First-principles data

When Fe2Pt3Al (space group Pmmm) is calculated with r²SCAN, the net moment per formula unit is 6.95 μB.
We ran r2SCAN+rVV10 on K2S2 (space group P-62m) and found that its net moment per formula unit is 0.00 μB.
When ScRbP2O7 (space group R3m, no. 160) is calculated with GGA-PBEsol, the total spin moment is 0.00 μB per formula unit.
We ran HSE on sodium titanium tungsten oxide (Na2TiWO6) (space group P-1, no. 2) and found that its total magnetic moment is 0.00 μB per formula unit.
We ran r²SCAN on yttrium iron iridium arsenide (YFe3IrAs12) (space group R-3, no. 148) and found that its total magnetization per formula unit is 0.00 Bohr magnetons.
When Pd4Pt2Fe4CrMn (space group P-1, no. 2) is calculated with GGA-PBEsol (remark: another spin order may be lower), the magnetic moment is 19.52 μB per formula unit.
When lanthanum ruthenium boride (LaRu3B2) (space group P6/mmm, no. 191) is calculated with GGA-PBEsol, the net moment per formula unit is 0.00 μB.
When LaIr3PtBe4 intermetallic (space group I4mm, no. 107) is calculated with r²SCAN, the total magnetization per formula unit is 0.00 Bohr magnetons.
When LaTi2N2 (space group Immm) is calculated with r²SCAN, the magnetic moment is 0.00 μB/formula unit.
We ran HSE on Cr2NiPt5 intermetallic (space group I4/mmm, no. 139) (remark: another spin order may be lower) and found that its magnetic moment is 8.68 μB per formula unit.
We ran r²SCAN on TiFe2 intermetallic (space group I4/mmm, no. 139) and found that its net magnetic moment is 3.5 μB/formula unit.
We ran r²SCAN on CoBeSi (space group I4mm) and found that its net moment per formula unit is 0.00 μB.
We ran r2SCAN+rVV10 on RhPS (space group P1, no. 1) and found that its total spin moment is 0.00 μB per formula unit.
When gallium bismuth antimonide (Ga8BiSb7) (space group F-43m, no. 216) is calculated with r2SCAN+rVV10, the total magnetic moment is 0.00 μB/formula unit.
When lanthanum copper oxysulfide (space group P4/nmm, no. 129) is calculated with GGA-PBE, the total magnetic moment is 0.00 μB per formula unit.
We ran r2SCAN+rVV10 on MoSb2O6 (space group C2/m) and found that its total magnetic moment is 0.00 μB per formula unit.